Simulation summary

Calculations on ordered Y2Ga0.5Al0.5 (C2/c) with DFT (r2SCAN) yield an yttrium 4d density of states at the Fermi energy per eV per yttrium atom of 0.95, a gallium 4s density of states at the Fermi energy per eV per gallium atom of 0.020, a gallium 4p density of states at the Fermi energy per eV per gallium atom of 0.32 and an aluminum 3p density of states at the Fermi energy per eV per aluminum atom of 0.35. Calculations on Ta5Ga2Sb (Fmmm) with DFT (r2SCAN) yield a tantalum 5d density of states at the Fermi energy per eV per tantalum atom of 0.71, a gallium 4s density of states at the Fermi energy per eV per gallium atom of 0.011, a gallium 4p density of states at the Fermi energy per eV per gallium atom of 0.13, an antimony 5s density of states at the Fermi energy per eV per antimony atom of 0.017 and an antimony 5p density of states at the Fermi energy per eV per antimony atom of 0.076. Calculations on Pt2CdGe (Pmmn) with DFT (r2SCAN) yield a platinum 5d density of states at the Fermi energy per eV per platinum atom of 0.17, a cadmium 4d density of states at the Fermi energy per eV per cadmium atom of 0.008, a germanium 4s density of states at the Fermi energy per eV per germanium atom of 0.076 and a germanium 4p density of states at the Fermi energy per eV per germanium atom of 0.33. With r2SCAN+rVV10, we obtain for BaAgBi (P-6m2) a barium 5d density of states at the Fermi energy per eV per barium atom of 0.010, a silver 4d density of states at the Fermi energy per eV per silver atom of 0.007, a bismuth 6s density of states at the Fermi energy per eV per bismuth atom of 0.004 and a bismuth 6p density of states at the Fermi energy per eV per bismuth atom of 0.042. Calculations on Ba2Pt5Au5 (Pmmm) with DFT (r2SCAN) yield a barium 5d density of states at the Fermi energy per eV per barium atom of 0.098, a platinum 5d density of states at the Fermi energy per eV per platinum atom of 0.64 and a gold 5d density of states at the Fermi energy per eV per gold atom of 0.14. Calculations on PdAg3Zn6 (P21/m) with DFT (r2SCAN) yield a palladium 4d density of states at the Fermi energy per eV per palladium atom of 0.16, a silver 4d density of states at the Fermi energy per eV per silver atom of 0.035 and a zinc 3d density of states at the Fermi energy per eV per zinc atom of 0.005. Calculations on Ni2RhPdSi2 (P4mm) with DFT (r2SCAN) yield a nickel 3d density of states at the Fermi energy per eV per nickel atom of 0.42, a rhodium 4d density of states at the Fermi energy per eV per rhodium atom of 0.42, a palladium 4d density of states at the Fermi energy per eV per palladium atom of 0.10 and a silicon 3p density of states at the Fermi energy per eV per silicon atom of 0.18. With DFT (r2SCAN), we obtain for Sr3Zn3Ge2 (Cmcm) a strontium 4d density of states at the Fermi energy per eV per strontium atom of 0.49, a zinc 3d density of states at the Fermi energy per eV per zinc atom of 0.006, a germanium 4s density of states at the Fermi energy per eV per germanium atom of 0.009 and a germanium 4p density of states at the Fermi energy per eV per germanium atom of 0.29.